Computed values

With DFT-r2SCAN, we obtain for Ba2Mn2Co4Ni4Be3Si3As4 [I4/mmm] a net magnetic moment μ of 0.0 Bohr magnetons per atom.

Calculations on Cs2Cu2Cl2IBr [Amm2] (+4.5% uniaxial strain along [001]) with DFT-HSE06 yield a cell volume per atom of 34 Å³ per atom.

Calculations on Ba3Si2P4 [C2/c] with r2SCAN+rVV10 shifted to the HSE06 gap yield a refractive index along the b axis at 589 nm of 3.64, a refractive index n at 589 nm for polarisation normal to (100) of 3.51 and a c-axis refractive index at 589 nm of 3.99.

Calculations on the (210) surface of ScNbSi [Pnma] with DFT-r2SCAN yield a workfunction of 4.2 eV.

With DFT-PBEsol, we obtain for Cd3S2Se [R3m] a calculated bandgap energy of 0.7 eV.

With r2SCAN+SOC, we obtain for Ba2SnTe4 [P21/c] an energy separation of the spin-split valence bands of 0.00 meV, a linear-in-k valence-band spin-splitting parameter of 0.00 eV Å, a SOC-induced conduction-band spin splitting of 0.00 meV and a CB spin-splitting coefficient α of 0.00 eV Å.

With MACE-MPA-0 (machine-learned potential), we obtain for Co2PtNi4 [Imm2] a lowest zone-center optical phonon frequency (negative if imaginary) of 75.84 cm^-1.

With DFT-r2SCAN, we obtain for MgNi2Ir [Cmmm] (remark: metallic, and in good metals electrons carry most of the heat) a B/G of 2.24, a longitudinal wave velocity of 5.34 km/s, a transverse elastic wave velocity vt of 2.82 km/s, an average acoustic velocity of 3.16 km/s, a θ_Debye of 404 K and an amorphous limit of the lattice thermal conductivity of 1.1 W m⁻¹ K⁻¹.